At the r2SCAN level, orthorhombic HfSi2Ta3 [Fmm2] shows a convex hull distance ΔE_hull of 34 meV per atom, a cohesive energy (E_coh) of 7.24 eV atom⁻¹, a density of states at the Fermi level of 0.54 per eV per atom, an unrenormalized Sommerfeld coefficient γ_0 of 7.62 mJ/(mol K²), a mass per unit volume of 13.02 g/cm^3 and a formation energy E_f calculated with spin–orbit coupling (SOC) of -0.658 eV atom⁻¹.
According to r2SCAN+U, monoclinic Bi3Mn2NiO9 [C2/c] has a convex hull distance ΔE_hull of 68 meV per atom, a density of states at the Fermi level of 0.07 per eV per atom, an unrenormalized Sommerfeld coefficient γ_0 of 2.6 mJ/(mol K²), a mass per unit volume of 8.86 g/cm^3 and a formation energy E_f calculated with spin–orbit coupling (SOC) of -1.425 eV atom⁻¹.